Formula; Space group; Functional; Remark; Result
tetragonal TiTaCoAl5; P4/mmm, tetragonal; DFT-PBEsol; not the ground state; "conventional cell volume 120.8 Å³; number of formula units Z 1; volume per atom 15.10 Å³"
LiFeO2; Fd-3m; r2SCANh; -; "conventional cell volume 576.0 Å³; number of atoms in the cell 64"